- Ti₂TaSb in #40: r²SCAN+rVV10 formation energy -0.35 eV per atom
- TiPdGe in P-62m: r²SCAN density of states within about 0.2 eV of the Fermi level 0.471 states/eV per atom
- a-Ga₀.₃₁In₀.₂₉Sn₀.₂₁Zn₀.₁₉O₁.₅₁: r²SCAN+rVV10 (remark: a learned potential made the glass; this method failed its lab check; its conductivities tend to be low) Allen-Feldman thermal conductivity (100 K) 0.441 W/(m K), Allen-Feldman thermal conductivity (150 K) 0.581 W/(m K), Allen-Feldman thermal conductivity (200 K) 0.676 W/(m K), Allen-Feldman thermal conductivity (250 K) 0.742 W/(m K), Allen-Feldman thermal conductivity (400 K) 0.844 W/(m K), Allen-Feldman thermal conductivity (500 K) 0.874 W/(m K)
- Y₄Mg₃Ir₂ in #10: r²SCAN colour CIELAB (L*) 80, colour CIELAB (a*) -1, colour CIELAB (b*) 4, colour CIELAB (C*) 4